Calculated properties

AlFeMnO4 (Imma)
functional: r2SCAN+U
volume of the conventional unit cell (Z = 4): 293.2 Å³

MnCrP (P-62m)
functional: DFT (r2SCAN)
volume of the conventional unit cell: 117.8 Å³
number of formula units Z: 3
volume per atom: 13.09 Å³

Y2Al2GeSi (Amm2)
functional: DFT (PBEsol)
volume of the conventional unit cell: 234.0 Å³
number of formula units Z: 2
volume per atom: 19.50 Å³

AlPtPdNi (I-4m2)
functional: DFT (r2SCAN)
volume of the conventional unit cell (Z = 2): 108.0 Å³

AlGaNi2 (Fm-3m)
functional: PET-MAD-S 1.6 (machine-learned potential)
volume of the conventional unit cell: 188.8 Å³
number of formula units Z: 4

PbZrSe3 (Pnma)
functional: DFT (r2SCAN)
volume of the conventional unit cell: 560.9 Å³
number of atoms in the cell: 20

SrHf3O6 (R32)
functional: TPSS
volume of the conventional unit cell (hexagonal axes, 30 atoms): 389.8 Å³
volume per atom: 12.99 Å³

2H-silicon
functional: DFT (PBEsol)
volume of the conventional unit cell: 80.22 Å³
number of atoms in the cell: 4

PbLiSb (F-43m)
functional: vdW-DF3-opt2
volume of the conventional unit cell (12 atoms): 375.4 Å³

chalcopyrite magnesium germanium phosphide
functional: DFT (r2SCAN)
volume of the conventional unit cell (Z = 4): 352.8 Å³

PtSr2K3O6 (C2/m)
functional: DFT (r2SCAN)
volume of the conventional unit cell (Z = 2): 388.3 Å³
volume per atom: 16.18 Å³

Au2Th3Si4 (C2/m)
functional: DFT (r2SCAN)
volume of the conventional unit cell: 389.0 Å³
number of atoms in the cell: 18